HSE06 run on Ruddlesden–Popper Ba3O7Sn2 finished: calculated energy band gap = 3.54 eV
PBEsol run on LuBi2O4Cl [P4/mmm] finished: minimum optical phonon frequency ω_min at the Γ point (imaginary modes negative) = 57.38 cm-1, average lattice thermal conductivity at 300 K = 5.979 W m-1 K-1, κ_L (⊥ c, 300 K) = 8.387 W m-1 K-1, κ_L,c(300 K) = 1.163 W m-1 K-1, orientation-averaged phonon thermal conductivity at 300 K for isotopically pure material = 6.000 W m-1 K-1
MS2 run on Al2NP [P-4m2] finished: calculated energy band gap = 0.00 eV
r²SCAN run on CsNaNiP2 [Cmcm] finished: cell volume per atom = 23.9 Å³/atom
diffusion Monte Carlo on cohesion (with LDA's fixed nodes, against r2SCAN+rVV10) run on cubic Cs3Sb finished: DMC correction to E_coh = -0.13 eV atom⁻¹
r2SCAN+U run on Ag2NiMnO4 [P2/m] finished: density ρ = 6.93 g cm⁻³, E_hull (compound itself excluded from the hull) = -51 meV/atom
r2SCAN+rVV10 run on AlBrO [Iba2] finished: cell volume per atom = 19.9 Å³/atom
PBE+D3(BJ) run on SSe3TiW [P3m1], +2% biaxial strain in the (0001) plane finished: unit-cell edge length a = 3.380 Å, cell parameter along the c axis = 12.35 Å, density ρ = 6.803 g cm⁻³, ⟨d_NN⟩ = 2.515 Å, d_min(W–first shell) = 2.447 Å, longest W–neighbour distance in the first coordination sphere = 2.567 Å
HSE06@PBE run on BrCl2ISr2 [R3m] finished: calculated minimum vertical band gap = 5.189 eV
r²SCAN run on Ag3C6FeN6 [P-31m] (remark: the magnetic order is undecided) finished: maximum local magnetic moment = 0.85 Bohr magnetons, magnetization = 0.00 T, E(lowest non-FM order) − E(FM) = 0.0 meV per magnetic atom
PBEsol run on antifluorite Li2Te finished: density ρ = 3.506 g cm⁻³, ⟨d_NN⟩ = 2.792 Å, unit-cell edge length a = 6.448 Å, Te-site bond length averaged over the 8 nearest neighbours = 2.792 Å; vs expt.: density = 3.39 g/cm³ (fluorite, X-ray), a = 6.517 Å (antifluorite)
r2SCAN+rVV10 run on CuScTe2 [P3m1] finished: cell volume per atom = 25.6 Å³/atom
r²SCAN run on MoSTi [P4/nmm] finished: magnetization M = 0.00 μ_B/atom
Boltzmann equation in r2SCAN run on Na2NbS4Ta [P-6m2], temperature: 300 finished: BTE-calculated mean phonon thermal conductivity κ_ph at 300 K using the r²SCAN functional = 13.93 W m-1 K-1
r²SCAN run on Co2CsO8P2 [I-4] finished: formation energy from the elements = -2.00 eV atom⁻¹
LDA run on galena (PbS) [Fm-3m], started as Pmmn finished: elastic-constant Debye temperature T_D = 240.0 K; vs expt.: Debye temperature = 227 K (200 K, calorimetric)